First-principles data

## tetragonal Sc2MgNi3 intermetallic [#123]
DFT-r2SCAN results
CIE L*: 70
colour parameter a*: 6
CIELAB b* (+ yellow, − blue): 2
CIELAB chroma: 6

## tetragonal TiTa3Ir4 intermetallic [#123]
DFT-r2SCAN results
CIE L*: 77
colour parameter a*: -2
CIELAB b* (+ yellow, − blue): -5
CIELAB chroma: 5